According to DFT-HSE06, the (10-1) surface of BiAlS3 (space group P21/c) (top layer S, then S and S, from the bulk band edges) has a conduction band minimum below the vacuum level of 3.92 eV.

According to DFT-r2SCAN, the 119Sn Mössbauer spectrum of Ni5Ga3Sn2 (space group Cmcm) has an average isomer shift relative to CaSnO3 or SnO2 of 1.57 mm/s.

According to DFT-HSE06, AuInSnS3 (space group Cmcm) has a calculated bandgap energy of 1.32 eV.

At the r²SCAN+rVV10 level, ScTeCl (space group Pmmn) shows a scandium electric field gradient (Vzz) of 1.78 ×10²¹ V/m², a ηQ(Sc) of 0.47, a Sc NQCC (absolute value) of 9.46 MHz, a position of the highest-frequency peak in the scandium NQR spectrum of 1.98 MHz, a tellurium electric field gradient (Vzz) of 5.63 ×10²¹ V/m² and a ηQ(Te) of 0.82.